DFT results

r²SCAN+SOC predicts that hole-type charge carriers in CuInSSe in Cc, #9 (remark: The undoped crystal's own electrons and holes change the coefficient by 10 μV/K or more up to 10¹⁸ per cm³ at 300 K, up to 10¹⁹ at 600 K and up to 10²⁰ at 900 K, and the second set's often at heavier doping and lower temperature too. Those values, of which some even have their sign reversed, hang on the gap, and on giving electrons and holes the same relaxation time. r2SCAN usually makes a gap too narrow. HSE06 gives these bands a gap of 1.00 eV) has a thermopower at 300 K for a doping level of 1e+18 cm⁻³ of 549 μV/K, a thermopower at 300 K for a doping level of 1e+19 cm⁻³ of 381 μV/K, a thermopower at 300 K for a doping level of 1e+20 cm⁻³ of 207 μV/K and a thermopower at 300 K for a doping level of 1e+21 cm⁻³ of 76 μV/K.

r²SCAN+SOC predicts that electrons in Rb2TiSi3O9 in P63/m (remark: The electrons are so heavy that they may hop rather than move in bands, which the calculation assumes) has a thermopower at 300 K for a doping level of 1e+18 cm⁻³ of -815 μV/K, a thermopower at 300 K for a doping level of 1e+19 cm⁻³ of -616 μV/K, a thermopower at 300 K for a doping level of 1e+20 cm⁻³ of -418 μV/K and a thermopower at 300 K for a doping level of 1e+21 cm⁻³ of -221 μV/K.